Calculated properties

Formula & Space group & Functional & Result & lab value \\
\hline
Y$_{2}$Fe$_{5}$Ni$_{3}$B$_{2}$ & P6mm & r²SCAN & net moment 0.00 μB per atom & - \\
orthorhombic gallium(III) selenide & - & r2SCAN+rVV10 & energy of formation -0.69 eV per atom & Ga2Se3 (cubic, F-43m): formation enthalpy -408.8 kJ/mol (298 K) \\